Simulation summary

crystal  space group  theory  result
Ag2Cu3  R-3m  EAM (force field)  conventional cell volume (hexagonal axes, 15 atoms) 211.5 Å³; volume per atom 14.10 Å³
Y4AgS2  Cmcm  r2SCAN  conventional cell volume 684.9 Å³; number of atoms in the cell 28; volume per atom 24.46 Å³
Ag2Ba2Se3  R-3m  PBE  conventional cell volume (hexagonal axes) 626.4 Å³; number of formula units Z 3
Mg3In4  Cmmm  r2SCAN  conventional cell volume 325.6 Å³; number of formula units Z 2
TaNb4VN6  P-6  PBEsol  conventional cell volume (Z = 1) 130.3 Å³
ZrMo2O8  C2/m  rev-vdW-DF2  conventional cell volume (Z = 2) 350.9 Å³
CuAgCdSnSTe3  P1  PBEsol  conventional cell volume 228.5 Å³; number of formula units Z 1; volume per atom 28.56 Å³
YHfSb  P4/nmm  r2SCAN  conventional cell volume 150.1 Å³; number of atoms in the cell 6; volume per atom 25.01 Å³
Zr2N2O  I4/mmm  LAK  conventional cell volume (Z = 2) 181.3 Å³
rock salt chromium(III) nitride  Fm-3m  PBE0  conventional cell volume (8 atoms) 71.04 Å³
AlB2-type ZrB2  P6/mmm  r2SCAN  conventional cell volume 30.85 Å³; number of atoms in the cell 3
CuFeSc2O6  P2/m  r2SCAN+U  conventional cell volume (10 atoms) 109.9 Å³
MoPt8  I4/mmm  PET-OMat-S (machine-learned potential)  conventional cell volume (Z = 2) 279.4 Å³; volume per atom 15.52 Å³
Sr2Zn3O5  Amm2  HSEsol  conventional cell volume 283.2 Å³; number of atoms in the cell 20; volume per atom 14.16 Å³
nickel monoaluminide  Pmmn  PBE  conventional cell volume (4 atoms) 50.51 Å³
KAgNb4P2S20  P1  HSEsol  conventional cell volume (28 atoms) 653.0 Å³
Na4H3I  Pm-3m  PET-OMAD-S (machine-learned potential)  conventional cell volume 179.0 Å³; number of atoms in the cell 8
hexaboron monoxide  R-3m  HSE06+D3  conventional cell volume (hexagonal axes) 299.9 Å³; number of atoms in the cell 42
Al4GeO8  P-4m2  r2SCAN  conventional cell volume (Z = 1) 120.1 Å³; volume per atom 9.240 Å³
fergusonite LaNbO4  C2/c  HSEsol  conventional cell volume (Z = 4) 322.3 Å³
Ge2Cd2SeTe3  Pmmm  LDA  conventional cell volume 199.7 Å³; number of formula units Z 1
chromium(III) vanadate  P-42_1m  PBE+U  conventional cell volume (12 atoms) 121.0 Å³
GaAl3N2Bi2  Cmm2  HISS  conventional cell volume (16 atoms) 315.3 Å³; volume per atom 19.70 Å³
CuAu-I ordered InGaAs2  P-4m2  PET-OMAD-S (machine-learned potential)  conventional cell volume 101.7 Å³; number of formula units Z 1; volume per atom 25.42 Å³
Fr2Li3IBr4  Cm  PET-MAD-S 1.6+D3(BJ) (machine-learned potential)  conventional cell volume (Z = 2) 656.9 Å³
Ga4PAsSb2  R3m  PBEsol  conventional cell volume (hexagonal axes) 597.3 Å³; number of formula units Z 3
K2CsOI  P4/mmm  HSE06  conventional cell volume 171.9 Å³; number of formula units Z 1; volume per atom 34.37 Å³
Y3PdLiAg  I4/mmm  MACE-MPA-0 (machine-learned potential)  conventional cell volume 566.2 Å³; number of formula units Z 4; volume per atom 23.59 Å³
In2Ga5Bi7  R3m  PBEsol  conventional cell volume (hexagonal axes, 42 atoms) 1405 Å³; volume per atom 33.46 Å³
KLiNi2O4  C2/m  r2SCAN+U  conventional cell volume 160.2 Å³; number of formula units Z 2
rock salt zirconium(III) nitride  -  r2SCAN  conventional cell volume 96.55 Å³; number of atoms in the cell 8
Ir8PdPt  P4/m  PET-OMat-S (machine-learned potential)  conventional cell volume 146.7 Å³; number of formula units Z 1